Calculations on orthorhombic InAsSe in No. 62 with r2SCAN+rVV10 shifted to the HSE06 gap yield a calculated absorption onset relative to the band gap of 0.06 eV, a threshold energy for direct absorption of 10 per micrometer of 2.39 eV, a linear absorption coefficient (direct transitions, 589 nm) of 7.4 per μm and an ideal PCE at 0.5 μm absorber thickness (direct transitions only) of 30.1 %.
Calculations on tetragonal Cs2AgBr7 in No. 139 with r2SCAN+rVV10 shifted to the HSE06 gap yield a calculated absorption onset relative to the band gap of 0.03 eV, a threshold energy for direct absorption of 10 per micrometer of 0.76 eV, a linear absorption coefficient (direct transitions, 589 nm) of 51 per μm and an ideal PCE at 0.5 μm absorber thickness (direct transitions only) of 13.4 %.
With r2SCAN shifted to the HSE06 gap, we obtain for monoclinic Cu2MgIn2S5 in No. 8 a calculated absorption onset relative to the band gap of 0.14 eV, a threshold energy for direct absorption of 10 per micrometer of 2.55 eV, a linear absorption coefficient (direct transitions, 589 nm) of 5.8 per μm and an ideal PCE at 0.5 μm absorber thickness (direct transitions only) of 29.0 %.
With r2SCAN+rVV10 shifted to the HSE06 gap, we obtain for triclinic Fe(C4H4N8)(SCN)2·2H2O in No. 2 a calculated absorption onset relative to the band gap of 0.07 eV, a threshold energy for direct absorption of 10 per micrometer of 1.92 eV, a linear absorption coefficient (direct transitions, 589 nm) of 35 per μm and an ideal PCE at 0.5 μm absorber thickness (direct transitions only) of 14.0 %.
Calculations on monoclinic CuHgPaTe3 in No. 11 with r2SCAN shifted to the HSE06 gap + spin-orbit coupling yield a calculated absorption onset relative to the band gap of 0.15 eV, a threshold energy for direct absorption of 10 per micrometer of 1.40 eV, a linear absorption coefficient (direct transitions, 589 nm) of 25 per μm and an ideal PCE at 0.5 μm absorber thickness (direct transitions only) of 20.8 %.
Calculations on orthorhombic ordered FeTe0.25Se0.75 in No. 38 with r2SCAN+rVV10 shifted to the HSE06 gap yield a calculated absorption onset relative to the band gap of 0.03 eV.
With r2SCAN+rVV10 shifted to the HSE06 gap, we obtain for Na2BeGeTe4 in I-4 a calculated absorption onset relative to the band gap of 0.78 eV, a threshold energy for direct absorption of 10 per micrometer of 2.58 eV, a linear absorption coefficient (direct transitions, 589 nm) of 0.13 per μm and an ideal PCE at 0.5 μm absorber thickness (direct transitions only) of 11.0 %.
Calculations on monoclinic CoSbP in No. 14 with r2SCAN shifted to the HSE06 gap yield a calculated absorption onset relative to the band gap of 0.75 eV, a threshold energy for direct absorption of 10 per micrometer of 1.31 eV, a linear absorption coefficient (direct transitions, 589 nm) of 32 per μm and an ideal PCE at 0.5 μm absorber thickness (direct transitions only) of 2.4 %.
Calculations on rhombohedral PbMgFe2O6 in No. 146 with r2SCAN+U shifted to the HSE06 gap yield a calculated absorption onset relative to the band gap of 0.31 eV, a threshold energy for direct absorption of 10 per micrometer of 3.29 eV, a linear absorption coefficient (direct transitions, 589 nm) of 0.00 per μm and an ideal PCE at 0.5 μm absorber thickness (direct transitions only) of 6.5 %.
With r2SCAN+U+rVV10 shifted to the HSE06 gap, we obtain for monoclinic CsMgTiBr6 in No. 5 a calculated absorption onset relative to the band gap of 1.13 eV, a threshold energy for direct absorption of 10 per micrometer of 4.01 eV, a linear absorption coefficient (direct transitions, 589 nm) of 0.00 per μm and an ideal PCE at 0.5 μm absorber thickness (direct transitions only) of 1.9 %.
Calculations on triclinic Na2AgHgF8 in No. 2 with r2SCAN shifted to the HSE06 gap yield a calculated absorption onset relative to the band gap of 0.69 eV, a threshold energy for direct absorption of 10 per micrometer of 2.94 eV, a linear absorption coefficient (direct transitions, 589 nm) of 0.00 per μm and an ideal PCE at 0.5 μm absorber thickness (direct transitions only) of 3.0 %.
With r2SCAN shifted to the HSE06 gap + spin-orbit coupling, we obtain for monoclinic LiCaNpO5 in No. 15 a calculated absorption onset relative to the band gap of 0.15 eV, a threshold energy for direct absorption of 10 per micrometer of 3.84 eV, a linear absorption coefficient (direct transitions, 589 nm) of 0.00 per μm and an ideal PCE at 0.5 μm absorber thickness (direct transitions only) of 5.9 %.